Formula & Space group & Method & Remark & Result \\
\hline
CsTe2O6 & R-3m & r2SCAN & - & unit cell volume (hexagonal axes) 847.3 Å³; number of formula units Z 6 \\
Fe2In3 & P-3m1 & PBEsol & - & unit cell volume 91.24 Å³; number of atoms in the cell 5 \\
Ag3CuScMg & R3m & PET-OMat-S (machine-learned potential) & - & unit cell volume (hexagonal axes, 18 atoms) 330.7 Å³; volume per atom 18.37 Å³ \\
Mo4RuNb3 & P4/mmm & r2SCAN & - & unit cell volume 129.8 Å³; number of formula units Z 1 \\
SnAuCo & I4/mmm & HSE06 & - & unit cell volume (12 atoms) 203.5 Å³ \\
TaAc2LiO6 & R-3 & r2SCAN & - & unit cell volume (hexagonal axes, Z = 3) 398.7 Å³ \\
GaTb4SbS9 & Aea2 & HSEsol & - & unit cell volume (Z = 8) 2561 Å³; volume per atom 21.34 Å³ \\
Pt2Fe & I4_1/amd & MACE-MPA-0 (machine-learned potential) & not the ground state & unit cell volume 352.5 Å³; number of atoms in the cell 24 \\
VSn2S3Se3 & R3 & HSE06+D3(BJ) & - & unit cell volume (hexagonal axes, 27 atoms) 584.8 Å³; volume per atom 21.66 Å³ \\
LaMo2Sn2C & P4/mmm & PBEsol & - & unit cell volume (6 atoms) 113.7 Å³ \\
Zn3SSeTe & P3m1 & Stillinger-Weber (force field) & - & unit cell volume (Z = 1) 143.4 Å³ \\
Np4AgO12 & P-1 & r2SCAN & - & unit cell volume 279.5 Å³; number of formula units Z 1 \\